formula, space group, method, remark, result
TiSnSe2Te2, Pm, PBE+D3(BJ), -, conventional cell volume 160.0 Å³; number of atoms in the cell 6
Mg3 Pd12 Sb1, P4/mmm, r2SCAN, -, conventional cell volume 247.2 Å³; number of atoms in the cell 16
Ge1 O3 Ti2, C2, r²SCAN+U, -, conventional cell volume 1293 Å³; number of atoms in the cell 96; volume per atom 13.47 Å³
cubic NaNbO3, -, r2SCAN, -, conventional cell volume (5 atoms) 61.55 Å³; volume per atom 12.31 Å³
Al2 Ga1 In1 N4, Amm2, r2SCAN, -, conventional cell volume (16 atoms) 190.0 Å³; volume per atom 11.88 Å³
Ba1 O8 Se1 V2, Pnma, B3LYP, -, conventional cell volume (48 atoms) 723.4 Å³; volume per atom 15.07 Å³
tetragonal perovskite SnTiO3, -, PET-OMAD-S+D3(BJ) (machine-learned potential), doubtful: it relaxed to a cell whose proportions differ from the given one's by over 8%, conventional cell volume 60.99 Å³; number of atoms in the cell 5; volume per atom 12.20 Å³
Gd1 Pt3, Pm-3m, r2SCAN, -, conventional cell volume 69.86 Å³; number of atoms in the cell 4
Al1 Ir2 Nb1, Fm-3m, r2SCAN, -, conventional cell volume 244.8 Å³; number of formula units Z 4; volume per atom 15.30 Å³
alpha-cristobalite SiO2, -, LDA, -, conventional cell volume 143.4 Å³; number of atoms in the cell 12; volume per atom 11.95 Å³
Ba3AlInO6, Cmcm, PBEsol, -, conventional cell volume 689.2 Å³; number of atoms in the cell 44
PbGeO3, R-3, vdW-DF3-opt2, -, "conventional cell volume (hexagonal axes, 30 atoms) 462.3 Å³"
hcp Ag, -, revPBE, -, conventional cell volume 37.24 Å³; number of atoms in the cell 2
Au1 Hg1 Pb8, C222, SevenNet-l3i5 (machine-learned potential), -, conventional cell volume (Z = 2) 611.9 Å³
In2Se, P-3m1, BEEF-vdW, -, conventional cell volume 95.46 Å³; number of formula units Z 1
Cd2 Hg1 S1 Te2, C2, r²SCAN0, -, conventional cell volume (Z = 2) 337.4 Å³
Al1 As3 Ba3, Cmce, r²SCAN+rVV10, -, conventional cell volume 1815 Å³; number of atoms in the cell 56
B3GaP4, P3m1, r2SCAN, -, conventional cell volume (8 atoms) 108.7 Å³
Cs4 Cu1 K1 O2 Te1, P4/mmm, r2SCAN, -, conventional cell volume (Z = 1) 326.2 Å³; volume per atom 36.24 Å³
2H-GaSb, -, PBE, -, conventional cell volume (Z = 2) 122.0 Å³
Cd5 S3 Se2, I-4m2, PET-OMat-S (machine-learned potential), -, conventional cell volume 551.9 Å³; number of formula units Z 2; volume per atom 27.60 Å³
N8 Si3 Zr3, R-3m, revPBE, -, conventional cell volume (hexagonal axes) 470.9 Å³; number of formula units Z 3
Ge1 Se1 Sn2 Te2, P-3m1, LDA, -, conventional cell volume (6 atoms) 165.2 Å³; volume per atom 27.53 Å³
Cd1 Mg1 O4 Zn2, I-42m, PBEsol, -, conventional cell volume 205.1 Å³; number of formula units Z 2
Pt1 Se6 Sn2, P-31m, r²SCAN+rVV10, -, conventional cell volume 226.6 Å³; number of atoms in the cell 9
Ce3 Cs3 Mn1 S8, R-3m, r²SCAN+rVV10, -, conventional cell volume (hexagonal axes) 1382 Å³; number of formula units Z 3; volume per atom 30.72 Å³
NbAg3Zn2, P4/mmm, PBEsol, -, conventional cell volume (6 atoms) 94.25 Å³; volume per atom 15.71 Å³
ordered Mg0.25Zn0.75O, Pmn21, HSE06, -, conventional cell volume 190.6 Å³; number of atoms in the cell 16; volume per atom 11.91 Å³
Fe1 Ga1 Mg1 O4, Imma, r²SCAN+U, -, conventional cell volume (28 atoms) 297.1 Å³
WTa, P21/m, MACE-MPA-0 (machine-learned potential), -, conventional cell volume 68.23 Å³; number of atoms in the cell 4
K2 O6 Ru1 Ta1, Fm-3m, TM, doubtful, conventional cell volume (40 atoms) 493.0 Å³
Au1 Ti1 Tl1, F-43m, HISS, -, conventional cell volume 251.5 Å³; number of atoms in the cell 12